Simulation summary

Calculations on RbTaF6 (space group R-3) with DFT-r2SCAN yield a total spin moment of 0.00 μB/formula unit.

With DFT-r2SCAN, we obtain for Na5Sn (space group F-43m) a magnetic moment of 0.00 μB/formula unit.

Calculations on trigonal MnHgSSe (space group P3m1, trigonal) with DFT-PBE (remark: another spin order may be lower) yield a total magnetic moment of 4.99 μB/formula unit.

With r2SCAN+rVV10, we obtain for monoclinic SrCe5P6 (space group C2/m, monoclinic) a net moment of 3.92 μB/formula unit.